Computed values

calcium lanthanum zinc silicide CaLaZnSi₃ (space group Fmmm, No. 69) / DFT (r2SCAN) / single-crystal elastic constant C44 50.6 GPa / single-crystal elastic constant C55 59.6 GPa / single-crystal elastic constant C66 59.4 GPa
β-Cu₂P₂O₇ / DFT (r2SCAN) / single-crystal elastic constant C11 115 GPa / single-crystal elastic constant C12 43.8 GPa / single-crystal elastic constant C13 74.9 GPa / single-crystal elastic constant C22 285 GPa / single-crystal elastic constant C23 133 GPa / single-crystal elastic constant C33 223 GPa
C₈H₈Cl₂CoN₄ (space group I4₁22, No. 98) / r2SCAN+rVV10 / single-crystal elastic constant C11 28.8 GPa / single-crystal elastic constant C12 8.5 GPa / single-crystal elastic constant C13 21.9 GPa / single-crystal elastic constant C33 61.2 GPa / single-crystal elastic constant C44 14.8 GPa / single-crystal elastic constant C66 10.2 GPa
intermetallic LaCu₂Zn (space group R-3m, No. 166) / DFT (r2SCAN) / single-crystal elastic constant C11 139 GPa / single-crystal elastic constant C12 66.3 GPa / single-crystal elastic constant C13 48.0 GPa / single-crystal elastic constant C33 101 GPa / single-crystal elastic constant C44 22.4 GPa / single-crystal elastic constant C14 2.7 GPa
C6H11NO4 (space group C2) / r2SCAN+rVV10 / single-crystal elastic constant C46 -0.1 GPa
rubidium plutonium bromide RbPu₂Br₆ (space group P-31m, No. 162) / r2SCAN+rVV10 / single-crystal elastic constant C11 25.5 GPa / single-crystal elastic constant C12 16.2 GPa / single-crystal elastic constant C13 10.3 GPa / single-crystal elastic constant C33 13.8 GPa / single-crystal elastic constant C44 5.3 GPa / single-crystal elastic constant C15 2.8 GPa
BiSc₂TeO₈ (space group Cmmm, No. 65) / DFT (r2SCAN) / single-crystal elastic constant C11 392 GPa / single-crystal elastic constant C12 16.3 GPa / single-crystal elastic constant C13 132 GPa / single-crystal elastic constant C22 308 GPa / single-crystal elastic constant C23 118 GPa / single-crystal elastic constant C33 341 GPa
Sc3MgN (space group Pm) / DFT (r2SCAN) / single-crystal elastic constant C44 27.6 GPa / single-crystal elastic constant C55 19.0 GPa / single-crystal elastic constant C66 60.5 GPa / single-crystal elastic constant C15 9.4 GPa / single-crystal elastic constant C25 -10.1 GPa / single-crystal elastic constant C35 -3.6 GPa
intermetallic Ca₂Ir₂Sn₃ (space group C2/m, No. 12) / DFT (r2SCAN) / single-crystal elastic constant C11 125 GPa / single-crystal elastic constant C12 56.5 GPa / single-crystal elastic constant C13 49.7 GPa / single-crystal elastic constant C22 173 GPa / single-crystal elastic constant C23 84.7 GPa / single-crystal elastic constant C33 161 GPa
C8H12NNaO10 (space group P-1) / r2SCAN+rVV10 / single-crystal elastic constant C45 -1.7 GPa / single-crystal elastic constant C46 0.0 GPa / single-crystal elastic constant C56 -0.6 GPa
TaNbC (space group C2/m) / DFT (r2SCAN) / single-crystal elastic constant C44 178 GPa / single-crystal elastic constant C55 172 GPa / single-crystal elastic constant C66 84.4 GPa / single-crystal elastic constant C15 11.6 GPa / single-crystal elastic constant C25 13.9 GPa / single-crystal elastic constant C35 -21.2 GPa
intermetallic Ca₃MgGa₃ (space group Cmcm, No. 63) / DFT (r2SCAN) / single-crystal elastic constant C11 71.6 GPa / single-crystal elastic constant C12 29.7 GPa / single-crystal elastic constant C13 30.3 GPa / single-crystal elastic constant C22 61.6 GPa / single-crystal elastic constant C23 26.5 GPa / single-crystal elastic constant C33 66.5 GPa